- cubic V4SiTe4S4 (F-43m, cubic): r²SCAN mean atoms-in-molecules (AIM) basin volume for V 10.5 Å3, mean atoms-in-molecules (AIM) basin volume for Si 16.4 Å3, mean atoms-in-molecules (AIM) basin volume for Te 33.7 Å3, mean atoms-in-molecules (AIM) basin volume for S 28.3 Å3
- orthorhombic Sr4AsNTe (Cmcm, orthorhombic): r²SCAN with spin–orbit coupling (remark: The undoped crystal's own electrons and holes change the coefficient by 10 μV/K or more up to 10¹⁹ per cm³ at 900 K, and the second set's often at heavier doping and lower temperature too. Those values hang on the gap, and on giving electrons and holes the same relaxation time. r2SCAN usually makes a gap too narrow. HSE06 gives these bands a gap of 1.13 eV) S (undoped, 600 K) -158 μV/K, S (undoped, 900 K) -108 μV/K